First-principles data

Zr4AlN3 (P63/mmc) was studied in SevenNet-l3i5 (machine-learned potential), where its conventional cell volume (16 atoms) equals 231.8 Å³.
Cs2PdBr5 (I4/mmm) was studied in HSEsol, where its conventional cell volume equals 1177 Å³ and its number of atoms in the cell equals 32.
MgZn2S2Se (I-4m2) was studied in PET-MAD-S 1.6 (machine-learned potential), where its unit-cell volume (12 atoms) equals 259.5 Å³.
SrCdSb2 (Pnma) was studied in r2SCAN+rVV10, where its cell volume V equals 472.0 Å³ and its number of formula units Z equals 4.
NiLi (Pm-3m) was studied in PBEsol, where its unit-cell volume equals 21.37 Å³, its number of formula units Z equals 1 and its volume per atom equals 10.68 Å³.
CsNiO2 (P622) was studied in r2SCAN+U, where its conventional cell volume (24 atoms) equals 475.4 Å³.
Within r2SCAN+rVV10, Na6VI8 (Fm-3m) is found to have a unit cell volume (Z = 4) of 2026 Å³.
Within r2SCAN, Li2BaTa2O7 (I4/mmm) is found to have a cell volume V of 289.0 Å³, a number of formula units Z of 2 and a volume per atom of 12.04 Å³.
Within PET-OMAD-S (machine-learned potential), Nb2WSi6 (C222) is found to have a volume of the conventional unit cell (18 atoms) of 251.9 Å³.
Within PBEsol, HfPd6Sn (P4/mmm) is found to have a volume of the conventional unit cell of 124.8 Å³ and a number of atoms in the cell of 8.
Within r2SCAN, RbNaMgBr2Cl2 (Pmc21) is found to have a conventional cell volume (28 atoms) of 760.5 Å³.
ScTa2Al4 (I4/mmm) was studied in PET-MAD-S 1.6 (machine-learned potential), where its cell volume V equals 245.1 Å³ and its number of atoms in the cell equals 14.
rock-salt ZrN (Fm-3m) was studied in PET-OMat-S (machine-learned potential), where its cell volume V equals 97.07 Å³ and its number of formula units Z equals 4.
Within r2SCAN+U, Ba2CuMgMn2F14 (P-1) is found to have a volume of the unit cell (Z = 2) of 526.8 Å³.
Within PBE, HfSiO4 (P21/c) is found to have a unit cell volume (Z = 2) of 123.8 Å³.
Within r2SCAN, half-Heusler TiPtGe is found to have a conventional cell volume (Z = 4) of 210.2 Å³ and a volume per atom of 17.52 Å³.
Zr2InAl (P4/mmm) was studied in HSE06, where its unit cell volume equals 82.09 Å³ and its number of formula units Z equals 1.
Within PBEsol, NbMo3 (P2/m) is found to have a conventional cell volume of 63.15 Å³, a number of atoms in the cell of 4 and a volume per atom of 15.79 Å³.
Within PBEsol, PuSi2 (Cmmm) is found to have a unit cell volume (6 atoms) of 106.2 Å³.
Within r2SCAN, BaSr3Mg2P4 (Cm) is found to have a cell volume V of 558.0 Å³ and a number of atoms in the cell of 20.
Ca3Al4Zn2 (P-62m) was studied in MACE-MPA-0 (machine-learned potential), where its unit cell volume (9 atoms) equals 194.8 Å³.
Within r2SCAN, TlCuPdF5 (Imma) is found to have a conventional cell volume of 495.4 Å³, a number of formula units Z of 4 and a volume per atom of 15.48 Å³.
bcc Nb was studied in GFN1-xTB (tight binding), where its volume of the conventional unit cell (2 atoms) equals 38.16 Å³.
Within r2SCAN+D4, Cs2In2(Te4O10)(TeO3)2 (P-1) is found to have a unit cell volume of 468.5 Å³ and a number of formula units Z of 1.
Ca2STe (R-3m) was studied in HSE06, where its conventional cell volume (hexagonal axes) equals 330.9 Å³ and its number of formula units Z equals 3.
GaV3N2 (P63/mmc) was studied in r2SCAN, where its volume of the unit cell equals 131.0 Å³ and its number of atoms in the cell equals 12.
Within PET-MAD-S 1.6 (machine-learned potential), CdHg3Te4 (I-42m) is found to have a unit cell volume of 567.2 Å³ and a number of formula units Z of 2.
Within HSE06+D3, Na2Bi2O2SSe (P4mm) is found to have a unit cell volume (Z = 1) of 149.4 Å³ and a volume per atom of 18.68 Å³.
Au2Al (Cmc21) was studied in r2SCAN, where its cell volume V (12 atoms) equals 206.7 Å³.
SnO (Cmce) was studied in r2SCAN+rVV10, where its unit cell volume equals 282.6 Å³ and its number of atoms in the cell equals 16.
Within r2SCAN, Cs4Ni3RhO8 (Amm2) is found to have a volume of the unit cell (32 atoms) of 715.5 Å³.
Within rev-vdW-DF2, NaHSe (Amm2) is found to have a unit cell volume of 124.7 Å³, a number of atoms in the cell of 6 and a volume per atom of 20.78 Å³.